Computed values

AgAlSiTe2Se2 in #5 was studied in r2SCAN meta-GGA, where its unit-cell volume equals 392.7 Å³ and its number of formula units Z equals 2. SrMgHgN2 (strontium magnesium mercury nitride) in #107 was studied in HSE12s, where its volume of the conventional unit cell equals 172.8 Å³ and its number of formula units Z equals 2. Within r2SCAN meta-GGA, the Hf-Rh compound Hf3Rh5 in #55 is found to have a unit cell volume of 257.9 Å³ and a number of atoms in the cell of 16. Within GGA-PBEsol, the Ag-Pd-Al compound Ag5PdAl in #1 is found to have a unit cell volume of 112.1 Å³, a number of atoms in the cell of 7 and a volume per atom of 16.02 Å³. Mg4IrAgGe2 (magnesium iridium silver germanide) in #187 was studied in optB88-vdW, where its conventional cell volume equals 147.7 Å³ and its number of formula units Z equals 1. the Au-Cu-In compound AuCuIn4 in #97 was studied in SevenNet-0 (machine-learned potential), where its volume of the unit cell (Z = 2) equals 263.4 Å³ and its volume per atom equals 21.95 Å³. Sr2CuF6 in Cmce was studied in r²SCAN+rVV10, where its volume of the conventional unit cell equals 528.5 Å³ and its number of atoms in the cell equals 36. Zr8Zn4InGa3 in Immm was studied in r2SCAN meta-GGA, where its volume of the unit cell equals 604.4 Å³ and its number of formula units Z equals 2. Within r²SCAN+rVV10, MgGaTeI2 in #160 is found to have a cell volume (hexagonal axes, Z = 6) of 980.7 Å³ and a volume per atom of 32.69 Å³. M'-yttrium tantalate was studied in MACE-MPA-0 (machine-learned potential), where its conventional cell volume (12 atoms) equals 152.8 Å³. Within GGA-PBEsol, ScIn2AlO6 (scandium indium aluminum oxide) in #146 is found to have a cell volume (hexagonal axes, 30 atoms) of 337.0 Å³. Within r2SCAN meta-GGA, the Sr-Au-In compound SrAuIn in #62 is found to have a volume of the unit cell of 315.7 Å³, a number of formula units Z of 4 and a volume per atom of 26.31 Å³. Within r²SCAN+rVV10, K2MgTe2 (potassium magnesium telluride) in #72 is found to have a unit cell volume (20 atoms) of 738.6 Å³ and a volume per atom of 36.93 Å³. Within GGA-PBE, HfTiGe2 (hafnium titanium germanide) in #31 is found to have a unit cell volume of 139.2 Å³ and a number of formula units Z of 2. Within SevenNet-l3i5 (machine-learned potential), Ti2GaN (titanium gallium nitride) in #160 is found to have a cell volume V (hexagonal axes, 12 atoms) of 157.3 Å³. Sr2LaBiO6 (strontium lanthanum bismuth oxide) in #148 was studied in AM05, where its unit cell volume (hexagonal axes) equals 494.8 Å³ and its number of formula units Z equals 3.